Computed values

Calculations on Ag2 Bi3 Na1 S6 in C2/m with r2SCAN shifted to the HSE06 gap + SOC yield a static index of refraction (electronic only) of 3.67, an ε_∞ of 13.5, a 589 nm refractive index of 4.65, a birefringence in the long-wavelength limit of 0.252, an optical birefringence at 589 nm of 0.347 and a direct absorption onset at α = 1 μm⁻¹ of 1.53 eV.

With r2SCAN+U shifted to the HSE06 gap, we obtain for Ce1 Cl6 Cs1 Pd1 in C2 a static index of refraction (electronic only) of 1.70, an ε_∞ of 2.89, a 589 nm refractive index of 1.73, a birefringence in the long-wavelength limit of 0.147, an optical birefringence at 589 nm of 0.164 and an Abbe number of 27.

With r2SCAN+U+rVV10 shifted to the HSE06 gap, we obtain for NaTlWCl6 in P-31c a static index of refraction (electronic only) of 1.94, an ε_∞ of 3.75, a 589 nm refractive index of 2.03, a birefringence in the long-wavelength limit of 0.001, an optical birefringence at 589 nm of 0.053 and a direct absorption onset at α = 1 μm⁻¹ of 1.54 eV.

Calculations on Ir1 P3 Si3 in P1 with r2SCAN shifted to the HSE06 gap yield a static index of refraction (electronic only) of 3.76, an ε_∞ of 14.1, a 589 nm refractive index of 4.68, a birefringence in the long-wavelength limit of 0.336, an optical birefringence at 589 nm of 0.708 and a direct absorption onset at α = 1 μm⁻¹ of 2.13 eV.